Ta3SBr7 in Cm by r²SCAN+SOC (remark: The undoped crystal's own electrons and holes change the coefficient by 10 μV/K or more up to 10¹⁸ per cm³ at 600 K and up to 10¹⁹ at 900 K, and the second set's often at heavier doping and lower temperature too. Those values, of which some even have their sign reversed, hang on the gap, and on giving electrons and holes the same relaxation time. r2SCAN usually makes a gap too narrow. HSE06 gives these bands a gap of 1.58 eV; The holes are so heavy that they may hop rather than move in bands, which the calculation assumes) => number density of carriers of each sign without doping at 600 K 8.2e+16 cm⁻³, number density of carriers of each sign without doping at 900 K 3.5e+18 cm⁻³
Mg$_3$P$_2$ in P4$_2$/nmc by r2SCAN => average electron effective mass 0.35 mₑ
AlAgSiS$_4$ in I$\bar{4}$, electrons as charge carriers by r²SCAN+SOC => Seebeck coefficient at 300 K and a carrier concentration of 1e+18 cm⁻³ -440 μV K⁻¹, Seebeck coefficient at 300 K and a carrier concentration of 1e+19 cm⁻³ -254 μV K⁻¹, Seebeck coefficient at 300 K and a carrier concentration of 1e+20 cm⁻³ -138 μV K⁻¹, Seebeck coefficient at 300 K and a carrier concentration of 1e+21 cm⁻³ -52 μV K⁻¹
HgMg$_3$Se$_2$Te$_2$ in P3m1 by r2SCAN => calculated density 4.682 g/cm^3, average nearest-neighbor distance 2.662 angstrom, lattice constant a 4.423 angstrom, c 14.38 angstrom, average distance from the Mg site to its 4 nearest neighbors 2.692 angstrom
chalcopyrite ZnGeAs$_2$ in I$\bar{4}$2d by r2SCAN => bulk modulus K 70 GPa
Heusler SnVFe$_2$ by r2SCAN => bulk modulus K 152 GPa
MgCaP$_2$O$_7$(001) slab in P$\bar{1}$, 2 O termination above O, from the bulk band edges by r2SCAN => surface ionization potential 7.78 eV
I41/a SrWO4(001) on P2/c Lu2WO6(100) by r²SCAN+rVV10 => separation work 1.22 J m-2, shortest film–substrate distance 2.17 angstrom, interface dipole potential step ΔV 0.124 eV